crystal	space group	method	remark	result
tetragonal CrPtSbO<sub>6</sub>	P4<sub>2</sub>nm	HSE06	-	unit cell volume 192.8 Å³; number of formula units Z 2
monoclinic GeSSe	P2/m	LDA	-	cell volume V 121.0 Å³; number of atoms in the cell 6; volume per atom 20.17 Å³
orthorhombic HfLi<sub>2</sub>O<sub>3</sub>	Cmmm	SCAN+rVV10	-	unit-cell volume 123.4 Å³; number of formula units Z 2; volume per atom 10.28 Å³
trigonal ReSSe	P-3m1	LDA	-	unit cell volume (Z = 2) 104.8 Å³
tetragonal TiSb<sub>2</sub>	I4/mcm	PBEsol	-	unit cell volume 251.5 Å³; number of formula units Z 4
cubic WBaO<sub>3</sub>	Pm-3m	AM05	-	unit cell volume (5 atoms) 65.08 Å³
hexagonal AlCrTiC	P-6m2	r2SCAN+rVV10	-	unit-cell volume (Z = 2) 97.49 Å³
tetragonal Sc<sub>5</sub>SiS<sub>4</sub>	I4/m	r2SCAN	-	unit cell volume (20 atoms) 366.0 Å³
monoclinic V<sub>5</sub>O<sub>9</sub>	C2/m	r2SCAN	-	unit cell volume 611.5 Å³; number of atoms in the cell 56; volume per atom 10.92 Å³
cubic TiZrSr<sub>2</sub>O<sub>6</sub>	Fm-3m	PBEsol	-	unit-cell volume 515.0 Å³; number of formula units Z 4
tetragonal Zn<sub>7</sub>YbSm<sub>16</sub>Sb<sub>32</sub>	I-42m	r2SCAN+rVV10	-	unit-cell volume 3059 Å³; number of formula units Z 2
orthorhombic LiBF<sub>4</sub>	Cmcm	PET-MAD-S 1.6 (machine-learned potential)	doubtful: it relaxed to a cell whose proportions differ from the given one's by over 8%	unit-cell volume 244.9 Å³; number of atoms in the cell 24
Al<sub>2</sub>CuO<sub>4</sub> spinel	-	PET-OMATPES (a learned potential that was trained on r2SCAN), at its own relaxed structure and not DFT's	-	conventional cell volume 523.6 Å³; number of atoms in the cell 56
GaNb<sub>2</sub>C MAX phase	-	r2SCAN+D3(BJ)-ATM	-	conventional cell volume 114.6 Å³; number of atoms in the cell 8
monoclinic Fe<sub>9</sub>Ge	C2/m	r2SCAN	-	cell volume V (Z = 2) 236.0 Å³; volume per atom 11.80 Å³
rhombohedral Li<sub>2</sub>Cl<sub>3</sub>	R-3c	PET-OMAD-S (machine-learned potential)	-	unit cell volume (hexagonal axes) 553.8 Å³; number of formula units Z 6
cubic HfV<sub>2</sub>Si	Fm-3m	PBE	doubtful	volume of the conventional unit cell 236.2 Å³; number of formula units Z 4
BeTe	R-3m	rev-vdW-DF2	-	cell volume (hexagonal axes, Z = 6) 279.9 Å³
Mn3CoSi4	R3	r2SCAN	-	unit cell volume (hexagonal axes) 275.8 Å³; number of formula units Z 3; volume per atom 11.49 Å³
monoclinic AuBa<sub>2</sub>Ge	P2<sub>1</sub>/m	r2SCAN	-	unit cell volume (Z = 2) 270.5 Å³; volume per atom 33.81 Å³
V2Bi	I4/mmm	PET-OMat-S (machine-learned potential)	-	volume of the conventional unit cell 225.6 Å³; number of formula units Z 4
monoclinic Ga<sub>2</sub>Li<sub>2</sub>SeTe<sub>3</sub>	C2	LDA	-	unit-cell volume 426.2 Å³; number of atoms in the cell 16
tetragonal SiGe<sub>9</sub>	I-4m2	MACE-MPA-0 (machine-learned potential)	-	unit cell volume 460.1 Å³; number of formula units Z 2; volume per atom 23.01 Å³
trigonal InAg<sub>4</sub>Au	P3m1	AM05	-	cell volume V (Z = 1) 105.9 Å³